First-principles data

crystal; symmetry; case; theory; result; measured
Sr-Pt-Al compound Sr2Pt7Al12; P-6, No. 174; -; r2SCAN; "E_hull 14 meV/atom; cohesive energy 5.12 eV per atom; total density of states (TDOS) at E_F 0.34 per eV per atom; bare Sommerfeld coefficient 17.0 mJ/(mol K²); volumetric mass density 8.53 g/cm^3; formation enthalpy with spin-orbit coupling -0.985 eV per atom"; -
Ba2CuPtO6; P-3m1; -; r2SCAN+U; "E_hull 63 meV/atom; total density of states (TDOS) at E_F 0.44 per eV per atom; bare Sommerfeld coefficient 10.5 mJ/(mol K²); volumetric mass density 7.27 g/cm^3; formation enthalpy with spin-orbit coupling -1.695 eV per atom"; -
Nb-Fe-Al compound Nb6FeAl; Pm-3, No. 200; -; r2SCAN; "E_hull 27 meV/atom; cohesive energy 5.97 eV per atom; total density of states (TDOS) at E_F 0.76 per eV per atom; bare Sommerfeld coefficient 14.40 mJ/(mol K²); volumetric mass density 7.83 g/cm^3"; -
Rb2SrP2O6; C2/m; -; r2SCAN; "vibrational entropy S_vib at T = 50 K 34 J/(mol K); vibrational entropy S_vib at T = 100 K 99 J/(mol K); vibrational entropy S_vib at T = 200 K 201 J/(mol K); vibrational entropy S_vib at T = 298 K 277 J/(mol K); vibrational entropy S_vib at T = 600 K 436 J/(mol K); vibrational entropy S_vib at T = 1000 K 566 J/(mol K)"; -
3R-NbSe2; R3m, No. 160; -; r2SCAN+rVV10; "vibrational entropy S_vib at T = 50 K 8.4 J/(mol K); vibrational entropy S_vib at T = 100 K 30.0 J/(mol K); vibrational entropy S_vib at T = 200 K 69.0 J/(mol K); vibrational entropy S_vib at T = 298 K 96.0 J/(mol K); vibrational entropy S_vib at T = 600 K 146.4 J/(mol K); vibrational entropy S_vib at T = 1000 K 184.2 J/(mol K)"; NbSe2 (P63/mmc): standard entropy = 103.5 J/(mol K) (298.15 K)
Co-Cu-Ni compound CoCu2Ni2; I4mm, No. 107; -; PBEsol+DMFT; electronic specific heat coefficient 68.25 mJ/(mol K²); -
Sr2Sn3Bi3; P-62m; -; r2SCAN+rVV10; "E_hull 107 meV/atom; cohesive energy 3.17 eV per atom; total density of states (TDOS) at E_F 0.37 per eV per atom; bare Sommerfeld coefficient 7.04 mJ/(mol K²); volumetric mass density 7.40 g/cm^3; formation enthalpy with spin-orbit coupling -0.428 eV per atom"; -
Hf5Pd; P2/m; -; PBEsol+DMFT; electronic specific heat coefficient 17.202 mJ/(mol K²); -
Gd2Co7; P63/mmc; -; r2SCAN; "E_hull 4 meV/atom; cohesive energy 4.64 eV per atom; total density of states (TDOS) at E_F 1.07 per eV per atom; bare Sommerfeld coefficient 22.68 mJ/(mol K²); volumetric mass density 9.24 g/cm^3"; -
YAl7N8 (yttrium aluminum nitride); Cm, No. 8; -; r2SCAN; "vibrational entropy S_vib at T = 50 K 5 J/(mol K); vibrational entropy S_vib at T = 100 K 27 J/(mol K); vibrational entropy S_vib at T = 200 K 102 J/(mol K); vibrational entropy S_vib at T = 298 K 189 J/(mol K); vibrational entropy S_vib at T = 600 K 405 J/(mol K); vibrational entropy S_vib at T = 1000 K 592 J/(mol K)"; -
Ca5SnS6; C2/m; -; r2SCAN; "vibrational entropy S_vib at T = 50 K 26 J/(mol K); vibrational entropy S_vib at T = 100 K 108 J/(mol K); vibrational entropy S_vib at T = 200 K 260 J/(mol K); vibrational entropy S_vib at T = 298 K 367 J/(mol K); vibrational entropy S_vib at T = 600 K 569 J/(mol K); vibrational entropy S_vib at T = 1000 K 720 J/(mol K)"; -
ThAsSe; P4/nmm; -; r2SCAN; "E_hull 13 meV/atom; cohesive energy 5.42 eV per atom; total density of states (TDOS) at E_F 0.32 per eV per atom; bare Sommerfeld coefficient 2.25 mJ/(mol K²); volumetric mass density 8.74 g/cm^3; formation enthalpy with spin-orbit coupling -1.634 eV per atom"; -
YScCS; R3m; -; r2SCAN; "E_hull 33 meV/atom; cohesive energy 6.19 eV per atom; total density of states (TDOS) at E_F 0.011 per eV per atom; bare Sommerfeld coefficient 0.12 mJ/(mol K²); volumetric mass density 4.31 g/cm^3"; -
Y-Rh-Ag compound Y3Rh2Ag; P4/mmm, No. 123; -; PBEsol+DMFT; electronic specific heat coefficient 10.650 mJ/(mol K²); -
Y5NiTe4 (yttrium nickel telluride); I4/m, No. 87; -; PBEsol+DMFT; electronic specific heat coefficient 20.42 mJ/(mol K²); -
La3MnGa5O14 (lanthanum manganese gallium oxide); P321, No. 150; -; r2SCAN+U; "vibrational entropy S_vib at T = 50 K 39 J/(mol K); vibrational entropy S_vib at T = 100 K 133 J/(mol K); vibrational entropy S_vib at T = 200 K 322 J/(mol K); vibrational entropy S_vib at T = 298 K 483 J/(mol K); vibrational entropy S_vib at T = 600 K 826 J/(mol K); vibrational entropy S_vib at T = 1000 K 1104 J/(mol K)"; -
L12 PtCu3; -; -; r2SCAN; "lowest zone-centre optic mode frequency (negative when imaginary) 141.7 cm-1; coefficient of linear expansion at 300 K averaged over the three principal axes 11.96 ×10⁻⁶ K⁻¹; macroscopic Grüneisen parameter at 300 K 2.164; isobaric heat capacity at 300 K 97.96 J/(mol K); entropy at 298.15 K 137.32 J/(mol K)"; -
La2Ru2Ge; C2/c; -; r2SCAN; "E_hull 47 meV/atom; cohesive energy 5.36 eV per atom; total density of states (TDOS) at E_F 0.35 per eV per atom; bare Sommerfeld coefficient 4.15 mJ/(mol K²); volumetric mass density 8.39 g/cm^3"; -
MgRu2O6 (magnesium ruthenium oxide); P4_2/mnm, No. 136; -; r2SCAN; "vibrational entropy S_vib at T = 50 K 4.5 J/(mol K); vibrational entropy S_vib at T = 100 K 23.4 J/(mol K); vibrational entropy S_vib at T = 200 K 81.0 J/(mol K); vibrational entropy S_vib at T = 298 K 138.6 J/(mol K); vibrational entropy S_vib at T = 600 K 270.0 J/(mol K); vibrational entropy S_vib at T = 1000 K 378.0 J/(mol K)"; -
Cu3WSe4 (copper tungsten selenide); P-43m, No. 215; -; r2SCAN; "E_hull 76 meV/atom; cohesive energy 4.00 eV per atom; total density of states (TDOS) at E_F 0.54 per eV per atom; bare Sommerfeld coefficient 10.16 mJ/(mol K²); volumetric mass density 6.42 g/cm^3; formation enthalpy with spin-orbit coupling -0.271 eV per atom"; -
Ni5Pt2Zn2; P-1; -; r2SCAN; "E_hull 98 meV/atom; cohesive energy 4.36 eV per atom; total density of states (TDOS) at E_F 0.76 per eV per atom; bare Sommerfeld coefficient 16.20 mJ/(mol K²); volumetric mass density 12.27 g/cm^3; formation enthalpy with spin-orbit coupling -0.178 eV per atom"; -
Ga2 O9 Se3; P6_3/m, No. 176; -; r2SCAN; "vibrational entropy S_vib at T = 50 K 21 J/(mol K); vibrational entropy S_vib at T = 100 K 71 J/(mol K); vibrational entropy S_vib at T = 200 K 178 J/(mol K); vibrational entropy S_vib at T = 298 K 270 J/(mol K); vibrational entropy S_vib at T = 600 K 475 J/(mol K); vibrational entropy S_vib at T = 1000 K 643 J/(mol K)"; -
Ca-Ag-Zn-In compound CaAg2ZnIn; Imm2, No. 44; -; r2SCAN; "E_hull 68 meV/atom; cohesive energy 2.58 eV per atom; total density of states (TDOS) at E_F 0.39 per eV per atom; bare Sommerfeld coefficient 4.65 mJ/(mol K²); volumetric mass density 6.65 g/cm^3"; -
EuUO4; R-3m; -; r2SCAN; "E_hull 0.0 meV/atom; cohesive energy 6.73 eV per atom; total density of states (TDOS) at E_F 0.78 per eV per atom; bare Sommerfeld coefficient 10.98 mJ/(mol K²); volumetric mass density 9.48 g/cm^3; formation enthalpy with spin-orbit coupling -3.597 eV per atom"; -
MoWB (molybdenum tungsten boride); P4/mbm, No. 127; -; PBEsol+DMFT; electronic specific heat coefficient 5.064 mJ/(mol K²); -
Pt-Co-Al compound PtCo3Al; Imm2, No. 44; same cell size and shape as PtCu3Al; PBEsol+DMFT; electronic specific heat coefficient 82.70 mJ/(mol K²); -
NbO (niobium oxide); Pm-3m, No. 221; -0.5% uniaxial deformation along [111]; PBEsol+DMFT; electronic specific heat coefficient 2.560 mJ/(mol K²); unstrained NbO (ordered defect NaCl, Pm-3m): Sommerfeld coefficient = 2.48 mJ/(mol K²)
PdCu6Zn2; Immm; -; r2SCAN; "E_hull 77 meV/atom; cohesive energy 3.47 eV per atom; total density of states (TDOS) at E_F 0.31 per eV per atom; bare Sommerfeld coefficient 6.57 mJ/(mol K²); volumetric mass density 9.27 g/cm^3"; -
K3Cu3As2 (potassium copper arsenide); R-3m, No. 166; -; PBEsol; "lowest zone-centre optic mode frequency (negative when imaginary) 67.56 cm-1; coefficient of linear expansion at 300 K averaged over the three principal axes 30.80 ×10⁻⁶ K⁻¹; basal-plane linear expansion coefficient α_⊥ at 300 K 41.94 ×10⁻⁶ K⁻¹; linear expansion coefficient α_∥c at 300 K 8.530 ×10⁻⁶ K⁻¹; macroscopic Grüneisen parameter at 300 K 1.508; isobaric heat capacity at 300 K 200.16 J/(mol K)"; -
GaAl7N8 (gallium aluminum nitride); Cm, No. 8; -; r2SCAN; "constant-volume heat capacity at 50 K 10 J/(mol K); constant-volume heat capacity at 100 K 51 J/(mol K); constant-volume heat capacity at 200 K 160 J/(mol K); constant-volume heat capacity at 298 K 243 J/(mol K); constant-volume heat capacity at 600 K 347 J/(mol K); constant-volume heat capacity at 1000 K 379 J/(mol K)"; -
Sc-Pd compound Sc5Pd3; P6_3/mcm, No. 193; -; r2SCAN; "E_hull 35 meV/atom; cohesive energy 4.74 eV per atom; total density of states (TDOS) at E_F 0.86 per eV per atom; bare Sommerfeld coefficient 16.24 mJ/(mol K²); volumetric mass density 5.75 g/cm^3"; -
Ta-Nb-Au compound Ta3Nb2Au2; P-1, No. 2; -; r2SCAN; "E_hull 96 meV/atom; cohesive energy 6.27 eV per atom; total density of states (TDOS) at E_F 0.75 per eV per atom; bare Sommerfeld coefficient 12.46 mJ/(mol K²); volumetric mass density 15.09 g/cm^3; formation enthalpy with spin-orbit coupling -0.065 eV per atom"; -